Computed values

We ran HSE on an arsenic dopant on a sulfur site (As_S) in Nb1 S4 [C2/c, No. 15] (8f site, fractional coordinates 0.25, 0.44, 0.56) and found that its (0/−) CTL above the VBM is 0.77 eV and its (0/−) CTL below the CBM is 0.84 eV.
When a vanadium dopant on a hafnium site in ferroelectric orthorhombic hafnium dioxide is calculated with HSE, the (+/0) CTL above the VBM is 1.62 eV, the (+/0) CTL below the CBM is 4.46 eV, the (0/−) CTL above the VBM is 2.34 eV, the (0/−) CTL below the CBM is 3.75 eV, the (−/2−) CTL above the VBM is 4.37 eV and the (−/2−) CTL below the CBM is 1.71 eV.
We ran HSE on a tin dopant on an indium site (Sn_In) in As8 Ga7 In1 [F-43m, No. 216] (remark: further charges may be stable) and found that its (+/0) CTL above the VBM is 1.05 eV and its (+/0) CTL below the CBM is 0.00 eV.
When a vacancy of Sn next to interstitial H in rutile SnO2 [P42/mnm] is calculated with HSE (remark: v_Sn–H_i can rearrange into a lower defect), the (2−/3−) CTL above the VBM is 2.14 eV and the (2−/3−) CTL below the CBM is 0.70 eV.
When interstitial H in zinc-blende InP [F-43m] is calculated with r²SCAN, the (+/−) CTL above the VBM is 1.03 eV.
When interstitial Te in Mg2TeSe [Cm] is calculated with DD-RSH-CAM, the (2+/0) CTL above the VBM is 1.14 eV and the (2+/0) CTL below the CBM is 2.61 eV.
When a chlorine dopant on an oxygen site (Cl_O) in SnNb2O6 (tin niobate) [C2/c, No. 15] (8f site, fractional coordinates 0.07, 0.08, 0.59) is calculated with HSE, the (+/0) CTL above the VBM is 1.96 eV, the (+/0) CTL below the CBM is 0.55 eV, the (0/−) CTL above the VBM is 2.18 eV and the (0/−) CTL below the CBM is 0.33 eV.
When a sulfur vacancy (V_S) in Sc2O2S (scandium oxysulphide) [P63/mmc, No. 194] is calculated with DD-RSH-CAM (remark: further charges may be stable), the (2+/+) CTL above the VBM is 2.07 eV, the (2+/+) CTL below the CBM is 1.74 eV, the (+/0) CTL above the VBM is 2.75 eV and the (+/0) CTL below the CBM is 1.06 eV.
When Nb on Si's site in amorphous Si3N4 (mean over sites) is calculated with HSE (remark: this method failed its lab check in oxides; a learned potential made the glass), the (+/0) CTL above the VBM is 1.94 eV, the (+/0) CTL below the CBM is 2.27 eV, the (0/−) CTL above the VBM is 2.62 eV, the (0/−) CTL below the CBM is 1.59 eV, the (+/−) CTL above the VBM is 2.28 eV and the (+/−) CTL below the CBM is 1.93 eV.
We ran DD-RSH-CAM on arsenic on the selenium site (As_Se) in As1 Cs1 Se2 [Pbca, No. 61] (Wyckoff 8c, x = 0.02, y = 0.63, z = 0.72) and found that its (+/0) CTL above the VBM is 0.74 eV, its (+/0) CTL below the CBM is 1.77 eV, its (0/−) CTL above the VBM is 1.30 eV and its (0/−) CTL below the CBM is 1.21 eV.
When an oxygen interstitial (O_i) in β-boric oxide is calculated with r2SCAN with HSE06 band edges, the (2+/+) CTL above the VBM is 0.26 eV, the (2+/+) CTL below the CBM is 10.37 eV, the (+/0) CTL above the VBM is 2.61 eV, the (+/0) CTL below the CBM is 8.03 eV, the (0/2−) CTL above the VBM is 4.40 eV and the (0/2−) CTL below the CBM is 6.23 eV.
We ran r2SCAN with HSE06 band edges on Pt on Cd's site in CdPtGeO5 [C2/c] (remark: further charges may be stable) and found that its (0/−) CTL above the VBM is 1.83 eV and its (0/−) CTL below the CBM is 0.54 eV.